Simulation summary

## HgScCl3 (R-3)
r²SCAN+rVV10 results
unit cell volume (hexagonal axes, 30 atoms): 916.2 Å³

## MgPdSi (Pnma, no. 62)
r2SCAN results
cell volume V: 193.0 Å³
number of atoms in the cell: 12
volume per atom: 16.08 Å³